PET-OMat-S (machine-learned potential) predicts that rhombohedral GeSi$_{7}$ (R3, rhombohedral) has a cell volume V (hexagonal axes) of 450.8 Å³ and a number of atoms in the cell of 24.
r2SCAN gives Mg2WPt9 (P4/mmm) a cell volume V (Z = 1) of 182.3 Å³.
LDA gives orthorhombic chromium(II) iodide (CrI$_{2}$) (Cmc2$_{1}$, orthorhombic) (remark: doubtful) a cell volume V (Z = 4) of 355.8 Å³.
PBEsol predicts that tetragonal Fr$_{4}$Na$_{4}$Te$_{3}$Se (I4mm, tetragonal) has a cell volume V of 925.0 Å³ and a number of atoms in the cell of 24.